DFT results

| Formula | Symmetry | System | Functional | Remark | Result | lab value |
|---|---|---|---|---|---|---|
| C6H18N2O10Te2V2 | P21/c | - | r2SCAN+U+rVV10 | - | CBM effective mass 13.00 m₀ | - |
| strontium aluminum silicide Sr3Al3Si2 | Cmcm | - | DFT (r2SCAN) | - | G 34.4 GPa; Young modulus 82.9 GPa; Poisson ratio 0.21; ρ_calc 3.10 g/cm^3; incompressibility K 46.7 GPa; universal anisotropy 0.16 | - |
| Na4B2O5 | C2/c | - | hybrid DFT (HSE06) | - | computed energy gap 5.7 eV | - |
| Ca2Ir2Ag intermetallic | Immm | - | r2SCAN+SOC | - | V/N 21 Å3/atom | - |
| cadmium aluminum oxide CdAl2O4 | P-42m | - | DFT (PBEsol) | - | K_0 109 GPa | - |
| AsTeSe2 | P1 | - | r2SCAN and r2SCAN+rVV10 | signs depend on the cell's orientation | electro-optic coefficient r11 -6.84 pm/V; electro-optic coefficient r12 -3.79 pm/V; electro-optic coefficient r62 -3.39 pm/V; electro-optic coefficient r53 -3.33 pm/V; electro-optic coefficient r21 -2.40 pm/V; electro-optic coefficient r52 -2.19 pm/V | - |
| manganese hafnium oxide MnHfO3 | R-3 | - | r2SCAN+U and HSE06 | - | centre of the most intense infrared absorption band 279 1/cm; maximum IR mode intensity 1644 km/mol; total integrated IR intensity 4352 km/mol; max. polar LO freq. 677 1/cm | - |
| CdAl4As4Se | R3m | - | DFT (r2SCAN) | - | specific heat capacity at constant volume c_V (T = 298 K) 0.373 J g⁻¹ K⁻¹ | - |
| magnesium zinc manganese sulfide MgZnMn4S8 | C2/m | - | DFT (r2SCAN) | - | largest sphere-integrated spin magnetisation 4.25 μ_B | - |
| HfTi3C2N2 | Pmmm | neutral N vacancy (next to 2 Hf and 4 Ti), 32-atom cell | rev-vdW-DF2 | - | DOS within ~0.4 eV of E_F 0.290 states/eV per atom | - |
| LaGaAl intermetallic | C2/m | - | DFT (PBEsol) | - | heat of formation -0.6 eV atom⁻¹ | - |
| Mg3Y2Au4 intermetallic | P-3m1 | - | DFT (PBEsol) | - | K_0 80 GPa | - |
| potassium beryllium arsenide KBeAs | P-6m2 | - | DFT (r2SCAN) | - | V/N 23 Å3/atom | - |
| Ta2CAs | R3m | - | DFT (PBEsol) | - | V/N 14 Å3/atom | - |
| Ba2P2O7 | Pnma | at 600 K | DFT (r2SCAN) | - | 50% thermal conductivity accumulation frequency at 100 nm grain size 48 1/cm; 90% thermal conductivity accumulation frequency at 100 nm grain size 183 1/cm | - |
| zinc scandium oxide ZnSc2O4 | Fd-3m | at 300 K | DFT (r2SCAN) | - | median phonon MFP for thermal transport 95 nm; median velocity of the phonons responsible for heat conduction 3.9 km s⁻¹; median relaxation time of heat-carrying phonons 23 ps | - |
| rubidium lanthanum plutonium selenide Rb4La3PuSe8 | R-3m | - | r2SCAN+rVV10 | - | saturation magnetization 0.11 T | - |
| scandium sulfide Sc2S3 | C2/c | - | DFT (r2SCAN) | - | root-mean-square displacement of Sc along one axis at 298 K 0.085 Å; root-mean-square displacement of S along one axis at 298 K 0.087 Å | - |
| RuAl(100) (Pm-3m)/LaOS(201) (Cmce) interface | - | - | r2SCAN+rVV10 | this method failed a lab check: work of separation | separation work 2.49 J/m² | - |
| W4AlIn3O16 | P-1 | - | EV93 | - | computed energy gap 0.0 eV | - |
| Cd2Zn2SeS3 | C2 | on the lattice of Mg2Zn2SeS3 | DFT (r2SCAN) | - | mean nearest-neighbor separation 2.363 Å; mean distance d_avg of the 4 nearest atoms from the Cd site 2.526 Å | - |
| Rb3LiMg2Cl8 | P-3m1 | - | r2SCAN+rVV10 | - | computed smallest direct band-gap energy E_g,dir 5.69 eV | - |
| CoNi2Pt3Al6 intermetallic | Pm | - | DFT (r2SCAN) | - | V/N 13 Å3/atom | - |
| NaHF2 | Pnnm | - | DFT (r2SCAN) | without LO-TO splitting | highest-frequency Γ mode without LO–TO splitting 1511 1/cm | NaHF2 (R-3m): highest zone-centre phonon = 1500 cm⁻¹ (A2u, HF2 asymmetric stretch, broad band, vibrational and neutron spectroscopy) |